Computed values

NaBiSe2 (R-3m) was studied in PW91, where its volume of the conventional unit cell (hexagonal axes) equals 334.7 Å³ and its number of formula units Z equals 3.
Cs$_{2}$InAsTe (#53) was studied in r²SCAN+rVV10, where its volume of the unit cell equals 845.8 Å³, its number of atoms in the cell equals 20 and its volume per atom equals 42.29 Å³.
LaAuAs$_{2}$ (#129) was studied in r2SCAN, where its unit cell volume (Z = 2) equals 180.3 Å³.
Sc2Se3 (Fddd) was studied in PET-MAD-S 1.6 (machine-learned potential), where its unit-cell volume equals 1935 Å³, its number of atoms in the cell equals 80 and its volume per atom equals 24.19 Å³.
Within PBEsol, SrPdRuGe$_{2}$ (#119) is found to have a volume of the conventional unit cell (10 atoms) of 188.4 Å³.
Within r2SCAN, In$_{3}$Al$_{3}$As$_{4}$P$_{2}$ (#8) is found to have a cell volume (Z = 2) of 590.8 Å³.
UTaC$_{2}$ (#166) was studied in r2SCAN, where its unit-cell volume (hexagonal axes) equals 155.3 Å³ and its number of formula units Z equals 3.
Within r2SCAN, SrRuNiSi$_{2}$ (#119) is found to have a conventional cell volume (10 atoms) of 174.8 Å³ and a volume per atom of 17.48 Å³.
Within PBE0, ferroelectric lithium tantalate is found to have a unit cell volume (hexagonal axes, Z = 6) of 315.0 Å³.
KInAs (#12) was studied in TM, where its cell volume (12 atoms) equals 362.9 Å³.
Sn$_{2}$GeC$_{7}$ (#44) was studied in PET-OMat-S (machine-learned potential), where its unit cell volume equals 238.5 Å³ and its number of formula units Z equals 2.
NiAu$_{2}$Ga$_{2}$ (#156) was studied in r2SCAN, where its cell volume V equals 83.05 Å³, its number of atoms in the cell equals 5 and its volume per atom equals 16.61 Å³.